Simulation summary

Crystal; Space group; Functional; Remark; Formation energy [eV per atom]
K2CdTiSe4 (potassium cadmium titanium selenide); I-42m; r2SCANh; -; -1.3
C2H9N4O4P; Cc; optB88-vdW; doubtful: it includes the strain energy of another functional's geometry; -0.8
Sn4S3Se; Pmm2; PET-OMat-S (machine-learned potential); doubtful: it includes the strain energy of another functional's geometry; -0.4
Mg2Pd4Sn3; C2/m; DFT-r2SCAN; -; -0.6